Formula & Symmetry & Case & Theory & Remark & Result \\
\hline
NbS & P-6m2 & - & HSE & - & lowest optical phonon at the zone centre (negative if imaginary) 372.8 cm⁻¹ \\
triclinic PtS$_{4}$F & #2 & - & HSE & - & calculated least direct gap 2.83 eV; calculated band gap with spin-orbit coupling 2.61 eV; calculated least direct gap with spin-orbit coupling 2.81 eV \\
tetragonal PtW$_{2}$ & #140 & at the lattice parameters of W$_{2}$Co & r²SCAN & without LO-TO splitting & top optical phonon 389 cm⁻¹ \\
monoclinic Ga$_{3}$FeCa$_{4}$O$_{10}$ & #14 & - & r²SCAN+U & - & net moment 0.00 μB per atom \\
monoclinic GaNi$_{2}$Ca$_{2}$ & #15 & - & r²SCAN & - & quadrupole coupling size (Ni) 13.1 MHz; highest NQR line (Ni) 6.94 MHz; field gradient Vzz (Ga) -4.34 ×10²¹ V/m²; field gradient's asymmetry (Ga) 0.41; quadrupole coupling size (Ga) 17.9 MHz; highest NQR line (Ga) 9.21 MHz \\
trigonal Al$_{8}$CuAgW$_{2}$ & #149 & - & EAM (force field) & doubtful: it relaxed to a cell whose proportions differ from the given one's by over 8% & bulk modulus 91 GPa \\
W(110) on Zr-ended SrZrO3(101) (orthorhombic perovskite structure) & - & - & r²SCAN+rVV10 & this method failed a lab check: a work of adhesion's change between two substrates & work of separation 1.94 J/m²; work of adhesion (at most twice the metal's surface energy) 1.94 J/m²; contact angle 120 degrees \\
monoclinic Mn$_{2}$TlKCl$_{6}$ & #15 & - & r²SCAN+U+rVV10 & - & electron mass (at 25° from [10−1]) 1.6 m_e; electron mass (along b) 5.3 m_e; electron mass (at 10° from [101]) 10 m_e \\
rhombohedral BeMn$_{3}$Ta$_{2}$ & #166 & - & r²SCAN & - & volume 12.5 Å³ per atom \\
monoclinic InAgAu$_{4}$ & #12 & - & LDA (VWN) & - & density of states within about 0.2 eV of the Fermi level 0.320 states/eV per atom \\
rhombohedral potassium lead tribromide & #161 & - & r²SCAN shifted to the HSE06 gap+SOC & - & refractive index at long wavelengths 2.04; electronic permittivity 4.17; refractive index at 589 nm 2.26; birefringence at long wavelengths 0.023; birefringence at 589 nm 0.042; onset of direct absorption at 1 per μm 2.20 eV \\
Sr3SiCl2 & Immm & - & r²SCAN+rVV10 shifted to the HSE06 gap & - & refractive index at long wavelengths 3.00; electronic permittivity 9.00; refractive index at 589 nm 2.70; birefringence at long wavelengths 0.529; birefringence at 589 nm 1.068; onset of direct absorption at 1 per μm 0.55 eV \\
tetragonal Ag$_{2}$BaGeS$_{4}$ & #121 & conduction-band electrons & r²SCAN+SOC & - & highest power factor over relaxation time (300 K) 2.0 ×10¹⁰ W/(m K² s); highest power factor over relaxation time (600 K) 6.4 ×10¹⁰ W/(m K² s); highest power factor over relaxation time (900 K) 13 ×10¹⁰ W/(m K² s) \\
triclinic Eu$_{2}$CoS$_{2}$O$_{14}$Te$_{2}$ & #2 & (0 1 0) face, terminated by 2 O over O & r²SCAN & - & work function 5.34 eV \\
Sr3Pd3Si & C2/m & - & r²SCAN & - & mean Bader charge (Sr) 1.31 e; mean Bader charge (Pd) -1.31 e; mean Bader charge (Si) -0.02 e \\
C12H14Cl2 & P21/c & - & r²SCAN+rVV10 & - & mean Bader charge (C) 0.02 e; mean Bader charge (H) 0.02 e; mean Bader charge (Cl) -0.26 e \\
SrAu2Si2 & I4/mmm & - & r²SCAN & metallic, and in good metals electrons carry most of the heat & electronic thermal conductivity by Wiedemann Franz at 300 K 44 W/(m K); bulk over shear modulus 2.13; longitudinal sound speed 4.16 km/s; transverse sound speed 2.23 km/s; mean sound speed 2.49 km/s; Debye temperature 274 K; minimum lattice thermal conductivity 0.65 W/(m K) \\
tetragonal Ir$_{2}$PuSi$_{2}$ & #129 & - & r²SCAN & - & mean Bader charge (Pu) 1.57 e; mean Bader charge (Ir) -1.85 e; mean Bader charge (Si) 1.06 e \\
RbSb4F13 & I4/m & - & r²SCAN+rVV10 & - & electrons per atom (filled shells, F 2p) 5.6; band centre from the valence band top (filled shells, F 2p) -2.75 eV \\
tetragonal Al$_{2}$CoFe & #123 & - & r²SCAN & - & field gradient Vzz (Al) -0.50 ×10²¹ V/m²; field gradient's asymmetry (Al) 0.00; quadrupole coupling size (Al) 1.77 MHz; highest NQR line (Al) 0.530 MHz \\
Rb2AuI5 & I4mm & - & r²SCAN+SOC & - & valence spin splitting 25 meV; valence spin splitting coefficient α 0.84 eV Å; conduction spin splitting 0.00 meV; conduction spin splitting coefficient α 0.13 eV Å \\
Ca$_{3}$Ti$_{2}$O$_{7}$(100) on top of SrTiN$_{2}$(001) & - & - & r²SCAN+rVV10 with HSE06 band edges & - & valence offset (film less substrate) -1.87 eV; conduction offset (film less substrate) 0.24 eV \\
YCuSb2 & P4/nmm & neutral Cu vacancy, Cu-rich & r²SCAN & - & unrelaxed formation energy 0.30 eV; change of net moment 0.0 μB \\
rhombohedral ordered Bi$_{2}$Te$_{1.5}$Se$_{1.5}$ & #160 & conduction-band electrons & r²SCAN+SOC & The undoped crystal's own electrons and holes change the coefficient by 10 μV/K or more up to 10¹⁹ per cm³ at 300 K, up to 10¹⁹ at 600 K and up to 10²⁰ at 900 K, and the second set's often at heavier doping and lower temperature too. Those values, of which some even have their sign reversed, hang on the gap, and on giving electrons and holes the same relaxation time. r2SCAN usually makes a gap too narrow. HSE06 gives these bands a gap of 0.17 eV & Seebeck coefficient at 300 K (doping 1e+19 per cm³) -185 μV/K; Seebeck coefficient at 300 K (doping 1e+20 per cm³) -50 μV/K \\